Simulation summary

We ran r2SCAN+U on BiMn₆O₁₂P (F4̄3m) and found that its mean Bader basin volume (Bi) is 16.0 Å³, its mean Bader basin volume (Mn) is 9.4 Å³, its mean Bader basin volume (P) is 2.7 Å³ and its mean Bader basin volume (O) is 12.8 Å³. We ran r2SCAN+rVV10 on Ga₂Te₃ (gallium sesquitelluride) (Cc) and found that its vibrational free energy (50 K) is 22 meV/atom, its vibrational free energy (100 K) is 15 meV/atom, its vibrational free energy (200 K) is -12 meV/atom, its vibrational free energy (298 K) is -50 meV/atom, its vibrational free energy (600 K) is -211 meV/atom and its vibrational free energy (1000 K) is -485 meV/atom. When the (100) face of barium calcium cadmium antimonide BaCaCdSb₂ (Cmc2₁) (thickness t = 9.4 Å) is calculated with WC (remark: doubtful: it includes the strain energy of another functional's geometry), the surface energy is 0.78 J/m². When Nb2Cr3Ir (P63/mmc) is calculated with DFT (r2SCAN), the reflectance (450 nm) is 58 %, the reflectance (550 nm) is 59 %, the reflectance (633 nm) is 61 % and the reflectance (650 nm) is 61 %. We ran DFT (r2SCAN) on Cu₁₀S₁₃Sb₄Zn₂ (I4̄2m) and found that its field gradient Vzz (Zn) is 9.61 ×10²¹ V/m², its field gradient's asymmetry (Zn) is 0.33, its quadrupole coupling size (Zn) is 28.4 MHz, its highest NQR line (Zn) is 8.33 MHz, its field gradient Vzz (Sb) is -26.1 ×10²¹ V/m² and its field gradient's asymmetry (Sb) is 0.37. We ran DFT (r2SCAN) on Y3MnCo3 (C2/m) and found that its mean Bader charge (Y) is 1.49 e, its mean Bader charge (Mn) is -0.12 e and its mean Bader charge (Co) is -1.45 e. We ran r2SCAN+rVV10 on the magnesium platinum telluride MgPtTe₂ (Immm) and found that its plasma frequency is 1.53 eV, its rms Fermi velocity is 4.58 ×10⁵ m/s, its resistivity times mean free path is 101 ×10⁻¹⁶ Ω m², its lowest plasma frequency is 1.03 eV, its highest plasma frequency is 1.84 eV and its resistivity times mean free path along best axis is 73.0 ×10⁻¹⁶ Ω m². As measured, V2O5 (Pmmn) has a bulk modulus of 50 GPa. We ran DFT (r2SCAN) on B-V2O5 (C2/c) and found that its bulk modulus is 134 GPa.